Crystal	Space group	System	Method	Result
TbRu2CP	Cmcm	-	DFT-r2SCAN	σ<sub>abs</sub>/V for a small spherical nanoparticle in water at λ = 400–700 nm 13 μm²/μm³; σ<sub>abs</sub>/V for a small spherical nanoparticle in water at λ = 700–1350 nm 5.4 μm²/μm³
monoclinic AlMoO<sub>3</sub>	P2<sub>1</sub>/m, no. 11	-	r2SCAN+U	rms displacement of Al along the a axis at 298 K 0.061 Å; b-axis RMS displacement of Al at 298 K 0.061 Å; rms displacement of Al along c at 298 K 0.066 Å; rms displacement of Mo along the a axis at 298 K 0.061 Å; b-axis RMS displacement of Mo at 298 K 0.055 Å; rms displacement of Mo along c at 298 K 0.066 Å
hexagonal Ru<sub>2</sub>Pt	P-62m, no. 189	-	r2SCAN+rVV10	ΔH<sub>f</sub> 0.06 eV/atom
orthorhombic La<sub>2</sub>HfVN<sub>5</sub>	Cmc2<sub>1</sub>, no. 36	(010) surface, outermost layer N, subsurface N	DFT-r2SCAN	surface energy γ 1.10 J/m^2